Calculated properties

When NbGeSb (P4/nmm) is calculated with DFT (r2SCAN), the unit cell volume is 114.8 Å³ and the number of formula units Z is 2. When LuGa3SiGe3O14 (C2/m) is calculated with DFT (r2SCAN), the conventional cell volume is 425.8 Å³ and the number of formula units Z is 2. When tetragonal AgAuZnSiS4 (I-4) is calculated with DFT (r2SCAN), the conventional cell volume (16 atoms) is 328.7 Å³. When monoclinic SiGeC3 (Cm) is calculated with HSE12, the unit cell volume (20 atoms) is 203.7 Å³ and the volume per atom is 10.19 Å³. When hexagonal KSc21B24Sb6O2N4 (P-62m) is calculated with DFT (PBEsol), the unit-cell volume is 771.4 Å³ and the number of formula units Z is 1. We ran DFT (r2SCAN) on orthorhombic CsCuO (Cmcm) and found that its unit cell volume (Z = 4) is 313.0 Å³. When tetragonal VMoNi8 (P4/m) is calculated with DFT (PBEsol), the conventional cell volume (10 atoms) is 109.6 Å³. When orthorhombic Zr3GaC (Cmcm) is calculated with DFT (r2SCAN), the volume of the unit cell is 356.6 Å³ and the number of atoms in the cell is 20. We ran DFT (r2SCAN) on orthorhombic TbAgAl2 (Cmcm) and found that its cell volume V is 315.7 Å³, its number of formula units Z is 4 and its volume per atom is 19.73 Å³. When CdZnGe2As4 (I-4) is calculated with hybrid DFT (HSE06), the unit cell volume is 384.7 Å³ and the number of formula units Z is 2. We ran DFT (r2SCAN) on monoclinic Ca3Ga2P4 (C2/c) and found that its unit cell volume (36 atoms) is 802.1 Å³. We ran DFT (r2SCAN) on Cs2Hg15Cd2 (R-3m) and found that its cell volume V (hexagonal axes) is 1694 Å³ and its number of atoms in the cell is 57.